crystal & symmetry & system & method & result \\
\hline
Hf2CTe & P63/mmc & - & r2SCAN & density ρ 11.74 g cm⁻³; cohesive energy 6.59 eV per atom; N(E_F) 0.18 per eV per atom \\
CoBe3 intermetallic & I4/mmm, No. 139 & - & r2SCAN & density ρ 4.29 g cm⁻³; decomposition energy (negative if stable) -53 meV per atom; cohesive energy 4.25 eV per atom; N(E_F) 0.10 per eV per atom \\
Ga1 Ge2 Sc1 Te5 & P3m1, No. 156 & - & rVV10 & N(E_F) 0.434 states/eV per atom \\
tantalum molybdenum rhenium boride (TaMoReB6) & P3m1, No. 156 & no spin & r2SCAN & atomic volume 9.3 A^3/atom \\